{"formula": "Sc₃IrPd₂Sn₃", "sg": "P6̄2m, hexagonal", "case": "Ir-193 Mossbauer data", "xc": "DFT (r2SCAN)", "isomer shift against Ir metal (Ir) [mm/s]": 0.19}
{"formula": "IrCuCdH₆", "sg": "C2, monoclinic", "case": "Ir-193 Mossbauer data", "xc": "DFT (r2SCAN)", "isomer shift against Ir metal (Ir) [mm/s]": 0.15}
{"formula": "Ca₂Ir₂P", "sg": "C2/c, monoclinic", "case": "Ir-193 Mossbauer data", "xc": "DFT (r2SCAN)", "isomer shift against Ir metal (Ir) [mm/s]": 0.94}
{"formula": "Y₃IrPd₂In₃", "sg": "P6̄2m, hexagonal", "case": "Ir-193 Mossbauer data", "xc": "DFT (r2SCAN)", "isomer shift against Ir metal (Ir) [mm/s]": 0.47}
{"formula": "CoRh2Ir", "sg": "I-4m2", "case": "193Ir Mössbauer spectrum", "xc": "DFT (r2SCAN)", "isomer shift against Ir metal (Ir) [mm/s]": 0.70}
{"formula": "IrCu₃", "sg": "P4/nmm, tetragonal", "case": "Ir-193 Mossbauer data", "xc": "DFT (r2SCAN)", "isomer shift against Ir metal (Ir) [mm/s]": 0.19}